According to r²SCAN, Sr2SF2 [P-3m1] has a volume of the conventional unit cell of 103.7 Å³, a number of formula units Z of 1 and a volume per atom of 20.74 Å³. According to GGA-PBEsol, rhombohedral Sr2N [R-3m] has a volume of the conventional unit cell (hexagonal axes, Z = 3) of 257.1 Å³. At the r²SCAN level, trigonal IrPdPt [P3m1] shows a volume of the conventional unit cell of 44.22 Å³ and a number of atoms in the cell of 3. According to GGA-PBEsol, TiPtO4 [I41md] has a volume of the conventional unit cell of 255.0 Å³ and a number of atoms in the cell of 24. At the r²SCAN level, hexagonal Y2AgGe3 [P-6m2] shows a volume of the conventional unit cell of 128.6 Å³ and a number of atoms in the cell of 6. At the vdW-DF3-opt2 level, orthorhombic PrPt [Pnma] shows a volume of the conventional unit cell (8 atoms) of 193.7 Å³. According to r²SCAN, BaCo2Ga6Al3 [P6/mmm] has a volume of the conventional unit cell of 207.5 Å³ and a number of atoms in the cell of 12. According to HSE, tetragonal RhCu2Ga [P4/mmm] has a volume of the conventional unit cell (Z = 1) of 51.41 Å³ and a volume per atom of 12.85 Å³. According to r²SCAN, orthorhombic HfAlGe [Cmcm] has a volume of the conventional unit cell of 212.1 Å³, a number of formula units Z of 4 and a volume per atom of 17.67 Å³. At the GGA-PBEsol level, orthorhombic HgF2 [Pnma] shows a volume of the conventional unit cell (12 atoms) of 156.3 Å³ and a volume per atom of 13.03 Å³. According to r²SCAN, Hf3TiRh4Si4 [P-1] has a volume of the conventional unit cell of 367.6 Å³ and a number of formula units Z of 2. At the PET-MAD-S 1.6 (machine-learned potential) level, orthorhombic ordered ThSi0.5Ge0.5 [Pmc21] shows a volume of the conventional unit cell (8 atoms) of 193.4 Å³.